Simulation summary

MACE-MPA-0 (machine-learned potential) gives the magnesium cobalt oxide Mg2CoO3 [No. 164] a cell volume (Z = 1) of 59.26 Å³.
optB88-vdW predicts that B1 PbTe has a cell volume of 281.7 Å³ and a number of formula units Z of 4.
DFT (PBEsol) gives the magnesium molybdenum carbide MgMo2C3 [No. 194] a cell volume (Z = 2) of 125.4 Å³.
r²SCAN+U gives MnCrVO6 [P42nm] a cell volume (Z = 2) of 172.4 Å³.
PET-OMat-S (machine-learned potential) predicts that RuCuAl intermetallic [No. 74] has a cell volume (12 atoms) of 170.5 Å³.
DFT (r2SCAN) predicts that Ge1 Pd1 Si1 [No. 119] has a cell volume (Z = 2) of 102.3 Å³ and a volume per atom of 17.05 Å³.
DFT (r2SCAN) gives Hf1 O12 Sn1 W2 Y2 [No. 7] a cell volume of 442.4 Å³, a number of atoms in the cell of 36 and a volume per atom of 12.29 Å³.
PBE+D3(BJ) predicts that InBNP [P-6m2] has a cell volume of 68.06 Å³ and a number of atoms in the cell of 4.